crystal	space group	theory	calculated band gap [eV]
rhombohedral ordered PbS0.375Se0.5Te0.125	R3m	PBE0	1.39